First-principles data

HfNH (F-43m) | DFT-r2SCAN | 1D u_rms(Hf) at 0 K 0.028 Å | 1D u_rms(N) at 0 K 0.051 Å | 1D u_rms(H) at 0 K 0.121 Å
Sr5Ge2N6 (C2/c) | DFT-r2SCAN | N a-axis RMS displacement at 298 K 0.107 Å | b-axis RMS displacement of N at 298 K 0.103 Å | N c-axis RMS displacement at 298 K 0.089 Å
TaCo5 (Cmmm, no. 65), constrained to the TaRh5 lattice | MACE-MPA-0 (machine-learned potential) (remark: without LO-TO splitting) | maximum zone-center phonon frequency (no LO-TO splitting) 129 cm⁻¹
Sc2CoIr (P4/mmm) | DFT-r2SCAN (remark: metallic, and in good metals electrons carry most of the heat) | bulk modulus divided by modulus of rigidity 1.86 | longitudinal sound velocity 5.23 km/s | shear wave velocity 2.93 km/s | average sound velocity 3.26 km/s | Debye temperature 384 K | theoretical minimum κ_L 0.97 W/mK
Y2PdSn (Amm2, no. 38) | DFT-r2SCAN | ε″ (interband, 0.5 eV) 31 | ε″ (interband, 0.75 eV) 33 | ε″ (interband, 1 eV) 28 | ε″ (interband, 1.25 eV) 28 | ε″ (interband, 1.5 eV) 18 | ε″ (interband, 2 eV) 17
Sr4NiSb3O12 (Im-3m, no. 229) | r2SCAN+U | relative change in magnetic moment per unit volumetric strain, (dM/M)/(dV/V) 0.14 | incompressibility K 148 GPa
MgHfB4 (Immm, no. 71) | DFT-r2SCAN | ε″ (interband, 3 eV) 14 | ε″ (interband, 5 eV) 6.4
ZrNbO4F (P222_1, no. 17) | DFT-r2SCAN | low-frequency dielectric constant 26.1